DFT-r2SCAN gives CdSnBi2 in Fm-3m, No. 225 (under an applied pressure of 6 GPa) a mean atomic volume of 26.1 Å3/atom. DFT-r2SCAN predicts that MgInF5 in C2/c, No. 15 has a mean atomic volume of 13.1 Å3/atom. DFT-PBEsol gives LiLa2O3 in Immm, No. 71 a mean atomic volume of 14.0 Å3/atom. LDA+U predicts that C5FeSe5 in C2/c, No. 15 has a mean atomic volume of 20.5 Å3/atom.